Calculated properties

1. HfAuZn₂ (F4̄3m): vdW-DF3-opt2 cell volume V (16 atoms) 264.3 Å³
2. SrGaP (P4/nmm): DFT-r2SCAN volume of the conventional unit cell (6 atoms) 163.2 Å³
3. boron antimonide (F4̄3m): DFT-r2SCAN unit-cell volume 144.7 Å³, number of atoms in the cell 8, volume per atom 18.09 Å³
4. FrLuTe₂ (P6₃/mmc): mBEEF unit cell volume 317.1 Å³, number of formula units Z 2, volume per atom 39.63 Å³
5. CsLiBi2S4 (Cmcm): DFT-PBE unit-cell volume 864.6 Å³, number of formula units Z 4
6. NbNi₃ (Pmmn): DFT-r2SCAN unit cell volume 96.30 Å³, number of atoms in the cell 8, volume per atom 12.04 Å³
7. SrLa2Ir (R3m): DFT-r2SCAN volume of the conventional unit cell (hexagonal axes) 478.8 Å³, number of formula units Z 3, volume per atom 39.90 Å³
8. In₃AlTe₆ (R3): PBEsol+D3 cell volume (hexagonal axes) 890.8 Å³, number of formula units Z 3, volume per atom 29.69 Å³
9. CaLa2WO7 (P21/c): r2SCAN+rVV10 unit cell volume (Z = 4) 603.7 Å³
10. ordered Sr₃Ge₀.₈₇₅Si₀.₁₂₅O₅ (Imm2): r2SCANh unit cell volume 2107 Å³, number of atoms in the cell 144
11. MgIn2SeSTe2 (P1): DFT-r2SCAN unit cell volume (Z = 1) 222.4 Å³
12. defect stannite zinc indium selenide: PBE+D3(BJ) unit cell volume 383.5 Å³, number of formula units Z 2, volume per atom 27.40 Å³